Task: estimate the r2SCAN result for Na4Mg3CdH12 [P21/c].
Answer: volume of the conventional unit cell (40 atoms) 450.4 Å³

Q: What does PBEsol give for K2SnH5F [I4mm, No. 107]?
A: The volume of the conventional unit cell (18 atoms) is 272.6 Å³.